PBE run on In3 La5 (space group P6₃/mcm, No. 193) (remark: doubtful: it relaxed to a cell whose proportions differ from the given one's by over 8%) finished: volume of the unit cell = 545.3 Å³, number of formula units Z = 2
PBEsol run on Nb4Ni3Ir5 (space group Pm) finished: volume of the unit cell = 173.3 Å³, number of atoms in the cell = 12
r²SCAN+U run on Mg1 O7 Re1 V1 (space group R3, No. 146) finished: volume of the unit cell (hexagonal axes, 30 atoms) = 551.1 Å³
LDA run on In1 N2 Ti4 Zn1 (space group P6̄m2, No. 187) finished: volume of the unit cell = 104.5 Å³, number of formula units Z = 1, volume per atom = 13.06 Å³
MACE-MPA-0 (machine-learned potential) run on Ni3Cu3Sn2 (space group R-3m) finished: volume of the unit cell (hexagonal axes) = 326.4 Å³, number of atoms in the cell = 24, volume per atom = 13.60 Å³
r2SCAN run on Au1 Cu1 Pd3 (space group C2/c, No. 15) finished: volume of the unit cell (20 atoms) = 297.7 Å³
PET-OMAD-S (machine-learned potential) run on GaSH (space group P-6m2) finished: volume of the unit cell = 35.25 Å³, number of formula units Z = 1
PBEsol run on Ti3Pd2PtIn3 (space group P-62m) finished: volume of the unit cell = 154.5 Å³, number of atoms in the cell = 9
r2SCAN run on Ga2AlAsTe3 (space group Cm) finished: volume of the unit cell (Z = 2) = 404.9 Å³
GFN1-xTB (tight binding) run on bulk Janus 3R-MoSSe (remark: doubtful: it relaxed to a cell whose proportions differ from the given one's by over 8%) finished: volume of the unit cell (hexagonal axes) = 167.7 Å³, number of formula units Z = 3
r2SCAN run on C1 Si64 (space group Cmm2, No. 35) finished: volume of the unit cell (Z = 2) = 2599 Å³
HSE06 run on Ta3TiV6Cu2 (space group R3m) finished: volume of the unit cell (hexagonal axes, 36 atoms) = 519.2 Å³
r2SCAN run on BaGa2Al2 (space group I4/mmm) finished: volume of the unit cell (10 atoms) = 231.0 Å³
PET-MAD-S 1.6 (machine-learned potential) run on Ga2AlN2P (space group Imm2) finished: volume of the unit cell (12 atoms) = 164.1 Å³, volume per atom = 13.68 Å³
PET-OMat-S (machine-learned potential) run on Cu1 Ga1 Mn1 Pt1 (space group F4̄3m, No. 216) finished: volume of the unit cell = 226.2 Å³, number of formula units Z = 4
PBE run on As1 La1 Ni1 (space group P6₃/mmc, No. 194) finished: volume of the unit cell (12 atoms) = 248.0 Å³
PBEsol run on Ge1 N4 Y2 Zn1 (space group I4̄2m, No. 121) finished: volume of the unit cell (16 atoms) = 232.4 Å³
r2SCAN run on CuNiO2 (space group P21/m) finished: volume of the unit cell (Z = 2) = 75.92 Å³
r2SCAN run on As3 Pd4 Ru4 Sb1 (space group P4̄3m, No. 215) finished: volume of the unit cell = 197.9 Å³, number of atoms in the cell = 12
PBE run on Ga16 Ni6 Pt1 Ti6 (space group Fm3̄m, No. 225) finished: volume of the unit cell (116 atoms) = 1708 Å³
PET-OMat-S (machine-learned potential) run on Co1 Ir3 Sb4 Ti4 (space group P4̄3m, No. 215) finished: volume of the unit cell = 228.5 Å³, number of atoms in the cell = 12
PBE run on Br2 Ca2 Cu1 O2 (space group I4/mmm, No. 139) finished: volume of the unit cell = 293.6 Å³, number of atoms in the cell = 14
PBEsol run on Al4 Ni3 Pt1 (space group Pm, No. 6) finished: volume of the unit cell = 101.1 Å³, number of atoms in the cell = 8
r²SCAN+rVV10 run on SrCd11Zn4Se16 (space group I-42m) finished: volume of the unit cell = 1754 Å³, number of formula units Z = 2